Simulation summary

lepidocrocite-type vanadium(III) oxyhydroxide in Cmc2_1 by r2SCAN+U+rVV10 → total spin moment per formula unit 0.00 μB
ScRe3N6 in P63/mcm by r2SCAN → total spin moment per formula unit 0.00 μB
Cs2TlSb3As4 in P2_12_12_1 by r2SCAN+rVV10 → total spin moment per formula unit 0.00 μB
chromium(III) borate in R-3c by PBE → total spin moment per formula unit 0.00 μB
AgAuS in P21/m by r2SCAN+D4 → total spin moment per formula unit 0.00 μB
SrBe2F6 in C2 by r2SCAN → total spin moment per formula unit 0.00 μB
Pt3GaB in R32 by r2SCAN → total spin moment per formula unit 0.00 μB
BaAcTe2 in R-3m by r2SCAN+rVV10 → total spin moment per formula unit 0.00 μB